Calculated properties

BaGa2O4 (Cmc21) | r²SCAN (remark: signs depend on the cell's orientation) | ions' part of the Pockels coefficient (r42): 1.20 pm/V | ions' part of the Pockels coefficient (r23): 1.16 pm/V | ions' part of the Pockels coefficient (r33): -0.93 pm/V | ions' part of the Pockels coefficient (r13): 0.41 pm/V | ions' part of the Pockels coefficient (r51): 0.38 pm/V
huntite (CaMg3(CO3)4) | r²SCAN (remark: signs depend on the cell's orientation) | ions' part of the Pockels coefficient (r11): -0.72 pm/V | ions' part of the Pockels coefficient (r41): 0.77 pm/V